Ag2CdSnTe4 in I-42m, interstitial Al
functional: a hydrogen-like model (on r²SCAN's band mass)
remark: a hydrogen-like estimate
donor energy level below the bottom of the conduction band: 0.01 eV

AlSi3C3N in P3m1, B on Si's site
functional: r²SCAN, against HSE06's band edges
donor energy level below the bottom of the conduction band: 3.11 eV
defect acceptor level above the valence band edge: 1.03 eV
depth of the deepest CTL from the closest band edge: 1.03 eV
peak position of the acceptor luminescence band: 1.20 eV
defect capture barrier E_b (classical): 0.39 eV

GaMg2SbN4 in Pmn2_1, no. 31, Ni in an interstitial position (Ni_i)
functional: r²SCAN, against HSE06's band edges
donor energy level below the bottom of the conduction band: 0.66 eV
depth of the deepest CTL from the closest band edge: 1.10 eV

InBe2HgCuTe5 in C2, no. 5, H in an interstitial position (H_i)
functional: r²SCAN, against HSE06's band edges
donor energy level below the bottom of the conduction band: 1.15 eV
defect acceptor level above the valence band edge: 0.51 eV
depth of the deepest CTL from the closest band edge: 0.51 eV
formation energy of interstitial H⁺ with the Fermi level at the valence band maximum: 1.27 eV

zinc-blende CdS in F-43m, no. 216, Ga in an interstitial position (Ga_i)
functional: a hydrogen-like model (on r²SCAN's band mass)
remark: a hydrogen-like estimate
donor energy level below the bottom of the conduction band: 0.03 eV

MgBaO2 in P3_121, no. 152, S in an interstitial position (S_i)
functional: r²SCAN, against HSE06's band edges
donor energy level below the bottom of the conduction band: 3.35 eV
defect acceptor level above the valence band edge: 2.68 eV
depth of the deepest CTL from the closest band edge: 2.03 eV

CuHg2AlS4 in I-4, interstitial Be
functional: a hydrogen-like model (on r²SCAN's band mass)
remark: a hydrogen-like estimate
donor energy level below the bottom of the conduction band: 0.01 eV
depth of the deepest CTL from the closest band edge: 0.03 eV

CaBa2O3 in P-3m1, no. 164, Cl in an interstitial position (Cl_i)
functional: r²SCAN, against HSE06's band edges
donor energy level below the bottom of the conduction band: 1.61 eV
defect acceptor level above the valence band edge: 2.05 eV
depth of the deepest CTL from the closest band edge: 1.61 eV

stishovite (SiO2) in P4_2/mnm, no. 136, Na in an interstitial position (Na_i)
functional: r²SCAN, against HSE06's band edges
donor energy level below the bottom of the conduction band: 1.97 eV
depth of the deepest CTL from the closest band edge: 1.97 eV

ZnBeGe2As4 in I-42m, no. 121, Ge-site Co (Co_Ge)
functional: r²SCAN, against HSE06's band edges
donor energy level below the bottom of the conduction band: 0.30 eV
defect acceptor level above the valence band edge: 0.28 eV
depth of the deepest CTL from the closest band edge: 0.18 eV

CdAlAsSe in R3m, Tl on Cd's site
functional: r²SCAN+rVV10, against HSE06's band edges
donor energy level below the bottom of the conduction band: 0.67 eV
depth of the deepest CTL from the closest band edge: 0.67 eV

AlGaO3 in R-3, no. 148, K in an interstitial position (K_i)
functional: r²SCAN, against HSE06's band edges
donor energy level below the bottom of the conduction band: 0.75 eV
depth of the deepest CTL from the closest band edge: 0.75 eV

GaIn2Cu3Se6 in C2, no. 5, Cu-site Ni (Ni_Cu)
functional: r²SCAN, against HSE06's band edges
donor energy level below the bottom of the conduction band: 0.30 eV
depth of the deepest CTL from the closest band edge: 0.30 eV
defect capture barrier E_b (classical): 1.09 eV
peak position of the acceptor luminescence band: 0.58 eV

Ir3Si5 in P21/c, interstitial F
functional: r²SCAN, against HSE06's band edges
donor energy level below the bottom of the conduction band: 0.74 eV
defect acceptor level above the valence band edge: 0.76 eV
depth of the deepest CTL from the closest band edge: 0.74 eV

CdBeSi2As4 in I-4, no. 82, Si-site vanadium
functional: r²SCAN, against HSE06's band edges
donor energy level below the bottom of the conduction band: 1.70 eV
defect acceptor level above the valence band edge: 0.47 eV
depth of the deepest CTL from the closest band edge: 0.47 eV

Al2Si2O7 in C2/c, no. 15, F in an interstitial position (F_i)
functional: r²SCAN, against HSE06's band edges
donor energy level below the bottom of the conduction band: 5.74 eV
defect acceptor level above the valence band edge: 1.93 eV
depth of the deepest CTL from the closest band edge: 1.93 eV

ZnCu2SiTe2S2 in C2, no. 5, Si-site Co (Co_Si)
functional: r²SCAN, against HSE06's band edges
donor energy level below the bottom of the conduction band: 1.39 eV
defect acceptor level above the valence band edge: 0.39 eV
depth of the deepest CTL from the closest band edge: 0.71 eV

BeP2 in C2/c, no. 15, P-site vanadium
functional: r²SCAN, against HSE06's band edges
donor energy level below the bottom of the conduction band: 0.73 eV
depth of the deepest CTL from the closest band edge: 0.73 eV

Na2AgSb in Cmcm, interstitial H
functional: r²SCAN, against HSE06's band edges
donor energy level below the bottom of the conduction band: 0.32 eV
defect acceptor level above the valence band edge: 0.76 eV
depth of the deepest CTL from the closest band edge: 0.32 eV
formation energy of H_i⁺ at the VBM relative to H2 gas: 0.90 eV

Zn3Li4S5 in I-4m2, no. 119, S-site P (P_S)
functional: r²SCAN, against HSE06's band edges
donor energy level below the bottom of the conduction band: 2.92 eV
depth of the deepest CTL from the closest band edge: 1.03 eV
defect acceptor level above the valence band edge: 1.03 eV
defect capture barrier E_b (classical): 3.02 eV

BeCdTe2 in P-42c, no. 112, H in an interstitial position (H_i)
functional: r²SCAN+rVV10, against HSE06's band edges
donor energy level below the bottom of the conduction band: 1.82 eV
defect acceptor level above the valence band edge: 0.75 eV
depth of the deepest CTL from the closest band edge: 0.75 eV
formation energy of interstitial H⁺ with the Fermi level at the valence band maximum: 1.29 eV

Ag2SnTe2S in Cmc21, interstitial Cu
functional: r²SCAN+rVV10, against HSE06's band edges
donor energy level below the bottom of the conduction band: 0.04 eV
defect acceptor level above the valence band edge: 0.56 eV
depth of the deepest CTL from the closest band edge: 0.04 eV

SnIn2ZnP4 in I-42m, no. 121, In-site Mn (Mn_In)
functional: r²SCAN, against HSE06's band edges
donor energy level below the bottom of the conduction band: 1.40 eV
defect acceptor level above the valence band edge: 0.42 eV
depth of the deepest CTL from the closest band edge: 0.42 eV
defect emission peak energy: 0.91 eV
defect capture barrier E_b (classical): 1.59 eV

Ga7Te10 in R32, Ta on Te's site
functional: r²SCAN+rVV10, against HSE06's band edges
donor energy level below the bottom of the conduction band: 0.96 eV
defect acceptor level above the valence band edge: 0.62 eV
depth of the deepest CTL from the closest band edge: 0.62 eV